Ga2S5 [C2/m, #12]
functional: r2SCAN+D4
unit cell volume (Z = 2): 297.8 Å³

PbTi3 [P63/mmc, #194]
functional: r2SCAN
unit cell volume (8 atoms): 147.5 Å³

NbVSi [Pnma]
functional: r2SCAN
unit cell volume: 175.8 Å³
number of formula units Z: 4

Co2RhNi3Zn6 [Immm]
functional: PBEsol
unit cell volume: 280.6 Å³
number of atoms in the cell: 24
volume per atom: 11.69 Å³

Cd2P6O17 [P21/c, #14]
functional: r2SCAN
unit cell volume (Z = 2): 711.0 Å³

W2Nb2Ge3Si5 [P4mm]
functional: SevenNet-l3i5 (machine-learned potential)
unit cell volume (12 atoms): 176.5 Å³
volume per atom: 14.71 Å³

Ga2Mn3Ni3 [Pmmm, #47]
functional: r2SCAN
remark: not the ground state; doubtful
unit cell volume: 101.4 Å³
number of atoms in the cell: 8

Pb2HgSe2Cl2 [C2/m]
functional: r2SCAN
unit cell volume (14 atoms): 446.4 Å³

ZrHfCN [R3m, #160]
functional: MACE-MPA-0 (machine-learned potential)
unit cell volume (hexagonal axes): 147.2 Å³
number of atoms in the cell: 12
volume per atom: 12.27 Å³

PdTiSi2 [Pmn21, #31]
functional: PBE
unit cell volume (8 atoms): 116.7 Å³

A15 Mo3Ge
functional: MACE-MPA-0 (machine-learned potential)
unit cell volume: 122.6 Å³
number of formula units Z: 2

CuFe3 [Pmm2, #25]
functional: PBEsol
unit cell volume (4 atoms): 44.46 Å³

Al2CS [R-3m, #166]
functional: PBEsol
unit cell volume (hexagonal axes, Z = 3): 143.8 Å³

Ga4AsSb3 [Amm2, #38]
functional: PET-MAD-S 1.6 (machine-learned potential)
unit cell volume: 437.7 Å³
number of formula units Z: 2

Zn3Si [P63/mmc]
functional: PBEsol
unit cell volume: 117.9 Å³
number of formula units Z: 2

HfSn3O8 [Cmmm]
functional: PBEsol+U
unit cell volume: 294.8 Å³
number of atoms in the cell: 24
volume per atom: 12.29 Å³

Ta2Si [P63/mmc]
functional: r2SCAN
unit cell volume: 100.3 Å³
number of atoms in the cell: 6

WFe2 Laves phase
functional: PBEsol
remark: doubtful
unit cell volume (12 atoms): 142.5 Å³

AuCaSrP [F-43m, #216]
functional: rSCAN
unit cell volume (Z = 4): 394.3 Å³

Nd7Ba2P6 [C2/m, #12]
functional: r2SCAN+rVV10
unit cell volume (Z = 2): 930.0 Å³
volume per atom: 31.00 Å³

TiK2S3 [Cmc21, #36]
functional: PBE
unit cell volume (Z = 4): 655.4 Å³

HfZrO4 [R-3m, #166]
functional: LDA
unit cell volume (hexagonal axes): 188.5 Å³
number of formula units Z: 3

InTe [P-6m2]
functional: LDA
unit cell volume: 267.2 Å³
number of formula units Z: 4

MgCu2O4 [P2/m, #10]
functional: r2SCAN
unit cell volume (Z = 1): 69.93 Å³

wolframite TaInO4
functional: MS0
unit cell volume: 146.1 Å³
number of atoms in the cell: 12

NaUO3 [Pnma]
functional: r2SCAN+U
unit cell volume: 282.4 Å³
number of formula units Z: 4
volume per atom: 14.12 Å³

AlScF6 [R-3, #148]
functional: OFR2
unit cell volume (hexagonal axes, Z = 3): 303.1 Å³

BaAu3Si [R3m]
functional: r2SCAN
unit cell volume (hexagonal axes): 350.0 Å³
number of formula units Z: 3

Cu2SrSiS4 [I-42m, #121]
functional: r2SCAN+D3(BJ)-ATM
unit cell volume: 310.5 Å³
number of formula units Z: 2
volume per atom: 19.41 Å³

spinel Cr2ZnSe4
functional: r2SCAN0
unit cell volume (56 atoms): 1166 Å³

In6Zn3Hf2La [C2/m, #12]
functional: r2SCAN
unit cell volume: 512.7 Å³
number of atoms in the cell: 24

BeGeSi5N8 [Pm, #6]
functional: r2SCAN
unit cell volume (Z = 1): 149.7 Å³